DFT (r2SCAN) gives rhombohedral Y8P4Se3S [R-3m] an unscreened Drude plasma energy of 4.45 eV, a smallest principal Drude plasma energy ħω_p of 3.77 eV, an energy of the lowest-lying plasmon of 1.82 eV, a photon-energy span of the clear window above the plasmon of 0.44 eV, a total solar absorptance of an opaque surface of 54 % and a luminous transmittance of a 10 nm thick film of 80 %. DFT (r2SCAN) gives Sr2Ca2Pd15 [R-3m] an unscreened Drude plasma energy of 3.01 eV, a smallest principal Drude plasma energy ħω_p of 2.84 eV, an energy of the lowest-lying plasmon of 7.27 eV, a −ε1/ε2 at 633 nm of 0.30, a total solar absorptance of an opaque surface of 39 % and a luminous transmittance of a 10 nm thick film of 28 %. DFT (r2SCAN) predicts that tetragonal YAu2Zn4 [P4_2/mnm] has an unscreened Drude plasma energy of 4.76 eV, a smallest principal Drude plasma energy ħω_p of 4.51 eV, an energy of the lowest-lying plasmon of 12.47 eV, a −ε1/ε2 at 633 nm of 0.42, a total solar absorptance of an opaque surface of 32 % and a luminous transmittance of a 10 nm thick film of 21 %. DFT (r2SCAN) predicts that monoclinic Mg8Pd2Sn [C2/m] has an unscreened Drude plasma energy of 4.67 eV, a smallest principal Drude plasma energy ħω_p of 4.24 eV, an energy of the lowest-lying plasmon of 10.53 eV, a −ε1/ε2 at 633 nm of 1.1, a total solar absorptance of an opaque surface of 23 % and a luminous transmittance of a 10 nm thick film of 22 %. DFT (r2SCAN) predicts that orthorhombic Sc3PtAg2 [Cmmm] has an unscreened Drude plasma energy of 4.44 eV, a smallest principal Drude plasma energy ħω_p of 4.15 eV, an energy of the lowest-lying plasmon of 11.44 eV, a −ε1/ε2 at 633 nm of 0.58, a total solar absorptance of an opaque surface of 40 % and a luminous transmittance of a 10 nm thick film of 55 %. DFT (r2SCAN) predicts that orthorhombic Sc4SiCBi [Cmcm] has an unscreened Drude plasma energy of 2.22 eV, a smallest principal Drude plasma energy ħω_p of 2.14 eV, an energy of the lowest-lying plasmon of 15.16 eV, a total solar absorptance of an opaque surface of 56 %, a luminous transmittance of a 10 nm thick film of 29 % and a spectral width of the hyperbolic regime of 0.00 eV. DFT (r2SCAN) gives HfFeCo2B [P4/mmm] an unscreened Drude plasma energy of 2.44 eV, a smallest principal Drude plasma energy ħω_p of 2.16 eV, an energy of the lowest-lying plasmon of 14.86 eV, a total solar absorptance of an opaque surface of 49 %, a luminous transmittance of a 10 nm thick film of 19 % and a spectral width of the hyperbolic regime of 0.00 eV. DFT (r2SCAN) gives monoclinic Pd5Pt2Ga3 [C2/m] an unscreened Drude plasma energy of 3.76 eV, a smallest principal Drude plasma energy ħω_p of 2.77 eV, a −ε1/ε2 at 633 nm of 0.27, a total solar absorptance of an opaque surface of 37 %, a luminous transmittance of a 10 nm thick film of 22 % and a spectral width of the hyperbolic regime of 0.00 eV. DFT (r2SCAN) gives orthorhombic Ho2ReB6 [Pbam] an unscreened Drude plasma energy of 2.36 eV, a smallest principal Drude plasma energy ħω_p of 1.32 eV, an energy of the lowest-lying plasmon of 19.44 eV, a total solar absorptance of an opaque surface of 56 %, a luminous transmittance of a 10 nm thick film of 31 % and a spectral width of the hyperbolic regime of 0.00 eV. DFT (r2SCAN) gives tetragonal Ba2Au4ZnIn3 [P-4m2] an unscreened Drude plasma energy of 4.24 eV, a smallest principal Drude plasma energy ħω_p of 3.89 eV, an energy of the lowest-lying plasmon of 8.19 eV, a −ε1/ε2 at 633 nm of 0.69, a total solar absorptance of an opaque surface of 34 % and a luminous transmittance of a 10 nm thick film of 27 %. DFT (r2SCAN) gives cubic VMnFeRu [F-43m] an unscreened Drude plasma energy of 2.56 eV, an energy of the lowest-lying plasmon of 10.90 eV, a total solar absorptance of an opaque surface of 35 %, a luminous transmittance of a 10 nm thick film of 11 % and a mean interband ε″ (800–2500 nm) of 59. DFT (r2SCAN) predicts that RhPt2Zn [Cmmm] has an unscreened Drude plasma energy of 7.18 eV, a smallest principal Drude plasma energy ħω_p of 6.39 eV, a −ε1/ε2 at 633 nm of 0.81, a total solar absorptance of an opaque surface of 25 %, a luminous transmittance of a 10 nm thick film of 21 % and a spectral width of the hyperbolic regime of 0.00 eV. DFT (r2SCAN) predicts that tetragonal MgPd9In2 [P4/mmm] has an unscreened Drude plasma energy of 4.83 eV, a smallest principal Drude plasma energy ħω_p of 4.57 eV, a −ε1/ε2 at 633 nm of 0.30, a total solar absorptance of an opaque surface of 35 %, a luminous transmittance of a 10 nm thick film of 20 % and a spectral width of the hyperbolic regime of 0.00 eV. DFT (r2SCAN) predicts that monoclinic Hf2GaAl [P2_1/m] has an unscreened Drude plasma energy of 4.86 eV, a smallest principal Drude plasma energy ħω_p of 3.73 eV, an energy of the lowest-lying plasmon of 17.08 eV, a total solar absorptance of an opaque surface of 47 %, a luminous transmittance of a 10 nm thick film of 30 % and a spectral width of the hyperbolic regime of 0.00 eV. DFT (r2SCAN) predicts that tetragonal Hf4GaGe7 [I-4m2] has an unscreened Drude plasma energy of 3.03 eV, a smallest principal Drude plasma energy ħω_p of 1.95 eV, an energy of the lowest-lying plasmon of 18.21 eV, a total solar absorptance of an opaque surface of 42 %, a luminous transmittance of a 10 nm thick film of 15 % and a spectral width of the hyperbolic regime of 0.00 eV. DFT (r2SCAN) predicts that monoclinic CaLa2Ni4Al2 [C2/m] has an unscreened Drude plasma energy of 3.26 eV, a smallest principal Drude plasma energy ħω_p of 2.56 eV, an energy of the lowest-lying plasmon of 12.40 eV, a −ε1/ε2 at 633 nm of 0.10, a total solar absorptance of an opaque surface of 41 % and a luminous transmittance of a 10 nm thick film of 26 %. DFT (r2SCAN) gives orthorhombic Zr5Bi [Cmmm] an unscreened Drude plasma energy of 2.96 eV, a smallest principal Drude plasma energy ħω_p of 2.69 eV, an energy of the lowest-lying plasmon of 16.42 eV, a total solar absorptance of an opaque surface of 41 %, a luminous transmittance of a 10 nm thick film of 21 % and a spectral width of the hyperbolic regime of 0.00 eV. DFT (r2SCAN) gives Ta4WMn [P4/mmm] an unscreened Drude plasma energy of 5.90 eV, a smallest principal Drude plasma energy ħω_p of 4.26 eV, an energy of the lowest-lying plasmon of 22.45 eV, a total solar absorptance of an opaque surface of 38 %, a luminous transmittance of a 10 nm thick film of 16 % and a spectral width of the hyperbolic regime of 0.00 eV. DFT (r2SCAN) gives orthorhombic Mg2Pd2Al [Immm] an unscreened Drude plasma energy of 6.70 eV, a smallest principal Drude plasma energy ħω_p of 4.82 eV, an energy of the lowest-lying plasmon of 9.94 eV, a −ε1/ε2 at 633 nm of 1.1 and a total solar absorptance of an opaque surface of 30 %. DFT (r2SCAN) predicts that monoclinic Ag5Se2F2 [C2/m] has an unscreened Drude plasma energy of 1.66 eV, a smallest principal Drude plasma energy ħω_p of 1.24 eV, an energy of the lowest-lying plasmon of 1.38 eV, a photon-energy span of the clear window above the plasmon of 0.01 eV, a total solar absorptance of an opaque surface of 74 % and a luminous transmittance of a 10 nm thick film of 74 %. DFT (r2SCAN) gives monoclinic Pd8Zn2In [C2/m] an unscreened Drude plasma energy of 4.50 eV, a smallest principal Drude plasma energy ħω_p of 3.58 eV, a −ε1/ε2 at 633 nm of 0.44, a total solar absorptance of an opaque surface of 36 %, a luminous transmittance of a 10 nm thick film of 26 % and a spectral width of the hyperbolic regime of 0.00 eV. DFT (r2SCAN) gives tetragonal Zr2Pt2Zn [P4/mbm] an unscreened Drude plasma energy of 4.28 eV, a smallest principal Drude plasma energy ħω_p of 3.55 eV, an energy of the lowest-lying plasmon of 13.60 eV, a total solar absorptance of an opaque surface of 41 %, a luminous transmittance of a 10 nm thick film of 26 % and a spectral width of the hyperbolic regime of 0.00 eV. DFT (r2SCAN) gives hexagonal BaAu6Sb4 [P-6] an unscreened Drude plasma energy of 3.41 eV, a smallest principal Drude plasma energy ħω_p of 2.86 eV, an energy of the lowest-lying plasmon of 11.50 eV, a −ε1/ε2 at 633 nm of 0.18, a total solar absorptance of an opaque surface of 38 % and a luminous transmittance of a 10 nm thick film of 22 %. DFT (r2SCAN) predicts that hexagonal Mg5Au [P-62m] has an unscreened Drude plasma energy of 5.78 eV, a smallest principal Drude plasma energy ħω_p of 5.38 eV, an energy of the lowest-lying plasmon of 11.47 eV, a −ε1/ε2 at 633 nm of 1.3, a total solar absorptance of an opaque surface of 21 % and a luminous transmittance of a 10 nm thick film of 16 %. DFT (r2SCAN) gives orthorhombic Zr3Zn11 [Immm] an unscreened Drude plasma energy of 3.23 eV, a smallest principal Drude plasma energy ħω_p of 3.03 eV, an energy of the lowest-lying plasmon of 14.22 eV, a −ε1/ε2 at 633 nm of 0.08, a total solar absorptance of an opaque surface of 44 % and a luminous transmittance of a 10 nm thick film of 29 %. DFT (r2SCAN) predicts that orthorhombic SmPdAl [Pnma] has an unscreened Drude plasma energy of 3.19 eV, a smallest principal Drude plasma energy ħω_p of 2.66 eV, an energy of the lowest-lying plasmon of 13.92 eV, a −ε1/ε2 at 633 nm of 0.20, a total solar absorptance of an opaque surface of 41 % and a luminous transmittance of a 10 nm thick film of 25 %. DFT (r2SCAN) gives GdB6 [Pm-3m] an unscreened Drude plasma energy of 4.98 eV, an energy of the lowest-lying plasmon of 1.97 eV, a photon-energy span of the clear window above the plasmon of 0.00 eV, a −ε1/ε2 at 633 nm of 0.17, a total solar absorptance of an opaque surface of 49 % and a luminous transmittance of a 10 nm thick film of 71 %. DFT (r2SCAN) predicts that monoclinic Ti2CuSi2 [C2/m] has an unscreened Drude plasma energy of 3.04 eV, a smallest principal Drude plasma energy ħω_p of 2.74 eV, an energy of the lowest-lying plasmon of 18.64 eV, a total solar absorptance of an opaque surface of 47 %, a luminous transmittance of a 10 nm thick film of 26 % and a spectral width of the hyperbolic regime of 0.00 eV. DFT (r2SCAN) gives CaNiZn [Imma] an unscreened Drude plasma energy of 4.61 eV, a smallest principal Drude plasma energy ħω_p of 3.93 eV, an energy of the lowest-lying plasmon of 11.39 eV, a −ε1/ε2 at 633 nm of 0.39, a total solar absorptance of an opaque surface of 34 % and a luminous transmittance of a 10 nm thick film of 31 %. DFT (r2SCAN) gives tetragonal RuIr2Cu [P4/mmm] an unscreened Drude plasma energy of 7.08 eV, a smallest principal Drude plasma energy ħω_p of 5.95 eV, a −ε1/ε2 at 633 nm of 0.52, a total solar absorptance of an opaque surface of 23 %, a luminous transmittance of a 10 nm thick film of 10 % and a spectral width of the hyperbolic regime of 0.00 eV. DFT (r2SCAN) predicts that tetragonal Y2AgZn7 [P-4m2] has an unscreened Drude plasma energy of 6.00 eV, a smallest principal Drude plasma energy ħω_p of 5.61 eV, an energy of the lowest-lying plasmon of 12.59 eV, a −ε1/ε2 at 633 nm of 1.3, a total solar absorptance of an opaque surface of 29 % and a luminous transmittance of a 10 nm thick film of 46 %. DFT (r2SCAN) predicts that tetragonal FeRh2Zn [P4/mmm] has an unscreened Drude plasma energy of 4.35 eV, a smallest principal Drude plasma energy ħω_p of 3.80 eV, a −ε1/ε2 at 633 nm of 0.10, a total solar absorptance of an opaque surface of 37 %, a luminous transmittance of a 10 nm thick film of 16 % and a spectral width of the hyperbolic regime of 0.00 eV.